First-principles data

Q: What does r2SCAN give for IrMgSr2O6 (I4/m)?
A: The C11 is 224 GPa, the C12 is 85.8 GPa, the C13 is 109 GPa, the C33 is 222 GPa, the C44 is 38.8 GPa and the C66 is 81.1 GPa.

Q: What does r2SCAN give for Zr3C2 (Fddd)?
A: The C11 is 310 GPa, the C12 is 98.6 GPa, the C13 is 74.7 GPa, the C22 is 296 GPa, the C23 is 86.1 GPa and the C33 is 334 GPa.

Q: What does r2SCAN give for HoAuSn (F-43m)?
A: The C11 is 148 GPa, the C12 is 64.9 GPa and the C44 is 53.0 GPa.

Q: What does r2SCAN give for hP12-WB2 (P63/mmc)?
A: The C11 is 623 GPa, the C12 is 147 GPa, the C13 is 196 GPa, the C33 is 723 GPa and the C44 is 242 GPa.